[HSE06] ordered In0.2Ga0.8P0.4As0.6 [Imm2]: V/N = 23 A^3/atom
[r²SCAN] HfZr6Zn2 [P-1]: plasma frequency ωp = 2.44 eV, root mean square (RMS) electron velocity on the Fermi surface = 2.14 ×10⁵ m/s, ρλ = 19.3 ×10⁻¹⁶ Ω m², lowest free-carrier plasma energy = 2.24 eV, plasma frequency along the direction where it is highest = 2.69 eV, ρλ product along the best axis = 16.1 ×10⁻¹⁶ Ω m²
[r2SCAN+U] CaInMo2O8 [I-4]: principal EFG component Vzz at the Ca site = -0.66 ×10²¹ V/m², Ca quadrupolar asymmetry parameter ηQ = 0.01, Ca NQCC (absolute value) = 0.651 MHz, highest nuclear quadrupole resonance frequency of calcium = 0.140 MHz, principal EFG component Vzz at the In site = 6.98 ×10²¹ V/m², In quadrupolar asymmetry parameter ηQ = 0.01
[r²SCAN] HfNiRuAl [F-43m], 99Ru Mössbauer spectroscopy: Ru isomer shift relative to Ru metal = -0.12 mm/s, signed quadrupole coupling constant (QCC) of Ru = 0.00 mm/s
[r2SCAN+D3(BJ)] CH4N2S [P4/nmm]: bulk modulus K = 23 GPa
[r2SCAN+D3(BJ)] BeZnGe2As4 [I-4], -0.5% uniaxial strain along [110]: calculated band gap = 0.9 eV
[r²SCAN] ordered Zr0.5Ti0.5O2 [P2/c], T = 300 K: lattice thermal conductivity κL = 6.5 W/m·K, lattice thermal conductivity without isotope scattering = 6.6 W/m·K, lattice thermal conductivity at a crystallite size of 100 nm = 5.1 W/m·K, phononic thermal diffusivity = 2.3 mm²/s, CV = 2.88 MJ/(m³ K), mode-heat-capacity-weighted average anharmonic linewidth as a percentage of frequency = 2.4
[r2SCAN+rVV10 shifted to the HSE06 gap] Rb2AlBr5 [I4mm]: photon energy hν at the 1 per micron onset of direct absorption = 4.86 eV, calculated offset of the absorption onset above the band gap = 0.43 eV, photon energy hν at the 10 per micron onset of direct absorption = 5.85 eV, linear absorption coefficient (direct transitions, 589 nm) = 0.00 per μm, maximum theoretical PV efficiency for a 0.5-micrometer-thick absorber (direct absorption only) = 0.0 %